1. rubidium calcium cerium sulfide (Rb3CaCe2S6) (space group C2/m): r2SCAN+rVV10 Vzz(Ca) 1.12 ×10²¹ V/m², asymmetry parameter η of the Ca EFG tensor 0.10, magnitude of CQ(Ca) 1.11 MHz, position of the highest-frequency peak in the calcium NQR spectrum 0.237 MHz
2. Tl2Co(H2P2O7)2·2H2O (space group P-1): r2SCAN+U shear modulus 11.4 GPa, elastic modulus 29.4 GPa, Poisson's ratio σ 0.29, density 3.83 g cm⁻³, modulus of hydrostatic compression 22.6 GPa, universal anisotropic index 2.2
3. MnFe6 intermetallic (space group P-6m2), (10-10) slab: r²SCAN γ_surf 2.08 J/m²
4. Nb2WCo8Al intermetallic (space group R3m), Re at the W position (ReW), 1 in every 4 substituted: r²SCAN density of states N(E) averaged over approximately EF ± 0.4 eV 0.956 states/eV per atom, DOS spin polarization near EF -36.25 %, total spin moment per cell 52.85 Bohr magnetons, maximum site-projected spin moment 1.771 Bohr magnetons